- cubic ordered Ga<sub>0.75</sub>Al<sub>0.25</sub>N [P-43m]: r²SCAN Ga 4s orbital occupancy per atom 0.7, barycentre of the filled part of the Ga 4s band referenced to the valence band edge E<sub>v</sub> -7.06 eV, Ga 4p orbital occupancy per atom 1.0, barycentre of the filled part of the Ga 4p band referenced to the valence band edge E<sub>v</sub> -3.12 eV, Al 3p orbital occupancy per atom 0.8, barycentre of the filled part of the Al 3p band referenced to the valence band edge E<sub>v</sub> -3.27 eV
- tetragonal Be<sub>2</sub>CaN<sub>2</sub> [I4/mcm]: HSE06 calculated band-gap energy 3.67 eV
- orthorhombic Si<sub>6</sub>VW<sub>2</sub> [C222]: r²SCAN interband part of Im ε(ω) at a photon energy of 3 eV 18, interband part of Im ε(ω) at a photon energy of 5 eV 25
- rhombohedral Ga<sub>2</sub>MgSc<sub>4</sub>Zn [R-3m]: r²SCAN free-carrier plasma energy without interband screening 2.70 eV, minimum unscreened plasma energy over polarizations 2.59 eV, lowest plasmon energy 13.73 eV, solar absorptance at zero transmittance 46 %, luminous transmittance T<sub>lum</sub> for a 10 nm thin film 22 %, hyperbolic window width 0.00 eV
- monoclinic CoSbY<sub>2</sub> [P2<sub>1</sub>/m]: r²SCAN ω<sub>p</sub> 1.58 eV, v<sub>F</sub>,rms 1.94 ×10⁵ m/s, λ × ρ<sub>0</sub> 43.9 ×10⁻¹⁶ Ω m², lowest free-carrier plasma energy 0.83 eV, largest intraband plasma frequency 1.89 eV, resistivity × MFP along the best axis 29.4 ×10⁻¹⁶ Ω m²
- SrMgZnGa2 [I-4m2], -0.75% biaxial strain in the (110) plane: mBEEF density of states within about 0.2 eV of the Fermi energy 0.395 states/eV per atom, E<sub>strain</sub> -1.386 meV/atom, ⟨σ<sub>∥</sub>⟩ (tension positive) -1.141 GPa
- tetragonal InGaAs<sub>2</sub>(100) [zincblende (110)]/tetragonal GeO<sub>2</sub>(110) heterojunction, fit 2: r²SCAN+rVV10 with HSE06 band edges valence band lineup (InGaAs<sub>2</sub> measured from GeO<sub>2</sub>) 3.06 eV, conduction band lineup (InGaAs<sub>2</sub> measured from GeO<sub>2</sub>) -0.131 eV
- tetragonal CdMg<sub>2</sub>N<sub>2</sub> [I4/mmm], in the unit cell of Mg<sub>2</sub>ZnN<sub>2</sub>: PBEsol (remark: without LO-TO splitting) highest-frequency Γ mode without LO–TO splitting 810 1/cm
- tetragonal ordered NaI<sub>0.2</sub>Cl<sub>0.8</sub> [I4/m]: r²SCAN+rVV10 energy above hull (E<sub>hull</sub>) 34 meV/atom, cohesion energy 3.22 eV/atom, density 2.66 g/cm³, heat of formation with spin-orbit effects included -1.975 eV/atom
- orthorhombic InBr<sub>2</sub> (indium dibromide) [Pnna]: r²SCAN+rVV10 G 5.7 GPa, Young's modulus E 15.2 GPa, Poisson coefficient 0.34, density 4.40 g/cm³, bulk modulus B 15.4 GPa, universal anisotropy 0.70 [experiment: density = 4.22 g/cm³]
- cubic CsLaO<sub>6</sub>RbRu [F-43m]: LDA density of states within about 0.2 eV of the Fermi energy 0.542 states/eV per atom
- trigonal La<sub>3</sub>O<sub>2</sub>S [P-3m1], in the unit cell of La<sub>3</sub>N<sub>2</sub>S: r²SCAN product of resistivity and electron mean free path along the c direction 14.46 10⁻¹⁶ Ω m²
- tetragonal ordered Hg<sub>0.2</sub>Cd<sub>0.8</sub>Te [I-4], temperature: 300: HSE06 HSE06 κ<sub>ph</sub>(300 K) along the crystallographic c axis from the Peierls–Boltzmann equation 2.39 W/(m K)
- AgTeO3 [P21/m], holes: r²SCAN+SOC S (900 K, doping 1e+18 cm⁻³) 811 μV/K, S (900 K, doping 1e+19 cm⁻³) 616 μV/K, S (900 K, doping 1e+20 cm⁻³) 417 μV/K, S (900 K, doping 1e+21 cm⁻³) 217 μV/K
- rhombohedral Bi<sub>2</sub>Te<sub>3</sub>(0001)/rhombohedral AgScO<sub>2</sub>(01-12) heterojunction: r²SCAN+rVV10 with HSE06 band edges valence band lineup (Bi<sub>2</sub>Te<sub>3</sub> measured from AgScO<sub>2</sub>) 0.678 eV, conduction band lineup (Bi<sub>2</sub>Te<sub>3</sub> measured from AgScO<sub>2</sub>) -2.58 eV
- tetragonal Ag<sub>2</sub>AlZn<sub>5</sub> [I4/mmm]: r²SCAN mean atomic volume 15.1 Å³ per atom